{"compound": "NiFeCrO4", "space_group": "P4122", "lab value": "NiFeCrO4 (spinel, Fd-3m): Curie temperature = 598 K (sample very weakly magnetic at room temperature)", "method": "DFT-r2SCAN", "Curie temperature [K]": 504, "mean field temperature [K]": 657, "Curie Weiss temperature [K]": -616, "magnon bandwidth [meV]": 158}
{"compound": "MgRu₂O₈", "space_group": "#1", "method": "r2SCAN+rVV10", "Curie temperature [K]": 47, "mean field temperature [K]": 64, "Curie Weiss temperature [K]": 64, "magnon bandwidth [meV]": 28, "spin wave stiffness [meV Å²]": 95, "exchange stiffness [pJ/m]": 0.43}
{"compound": "MgCrO₃", "space_group": "#62", "method": "r2SCAN+U", "Curie temperature [K]": 224, "mean field temperature [K]": 317, "Curie Weiss temperature [K]": 317, "magnon bandwidth [meV]": 156, "spin wave stiffness [meV Å²]": 203, "exchange stiffness [pJ/m]": 3.5}
{"compound": "La2AgPdO6", "space_group": "P-1", "method": "DFT-r2SCAN", "Curie temperature [K]": 37, "mean field temperature [K]": 50, "Curie Weiss temperature [K]": 50, "magnon bandwidth [meV]": 42, "spin wave stiffness [meV Å²]": 110, "exchange stiffness [pJ/m]": 0.33}
{"compound": "Ba₃Mn₂WO₉", "space_group": "#164", "method": "DFT-r2SCAN", "Curie temperature [K]": 370, "mean field temperature [K]": 754, "Curie Weiss temperature [K]": 754, "magnon bandwidth [meV]": 195}
{"compound": "RbGeVTe₃", "space_group": "#11", "method": "r2SCAN+rVV10", "Curie temperature [K]": 147, "mean field temperature [K]": 911, "Curie Weiss temperature [K]": 911, "magnon bandwidth [meV]": 397}
{"compound": "Rb₃AgMn₂Cl₉", "space_group": "#164", "method": "DFT-r2SCAN", "Curie temperature [K]": 331, "mean field temperature [K]": 419, "Curie Weiss temperature [K]": 419, "magnon bandwidth [meV]": 72}
{"compound": "LiAgMn₂Cl₆", "space_group": "#146", "method": "r2SCAN+U", "Curie temperature [K]": 68, "mean field temperature [K]": 95, "Curie Weiss temperature [K]": -102, "magnon bandwidth [meV]": 10}
{"compound": "ZrCo₂Pt", "space_group": "#123", "method": "DFT-r2SCAN", "Curie temperature [K]": 430, "mean field temperature [K]": 672, "Curie Weiss temperature [K]": 672, "magnon bandwidth [meV]": 685}
{"compound": "RaLaCo₂O₅", "space_group": "#12", "method": "DFT-r2SCAN", "Curie temperature [K]": 232, "mean field temperature [K]": 407, "Curie Weiss temperature [K]": -437, "magnon bandwidth [meV]": 87}
{"compound": "NaBa₃PdO₆", "space_group": "#167", "method": "DFT-r2SCAN", "Curie temperature [K]": 106, "mean field temperature [K]": 137, "Curie Weiss temperature [K]": 137, "magnon bandwidth [meV]": 130}
{"compound": "V₃W₃Al₂", "space_group": "#155", "method": "DFT-r2SCAN", "Curie temperature [K]": 36, "mean field temperature [K]": 41, "Curie Weiss temperature [K]": 41, "magnon bandwidth [meV]": 124}